First-principles data

r2SCAN+rVV10 predicts that MgVO3 (Cmcm) has a total magnetic moment of 0.00 μB per formula unit.

DFT (PBEsol) gives TiTaB2N (P3m1) a magnetic moment per formula unit of 0.00 μB.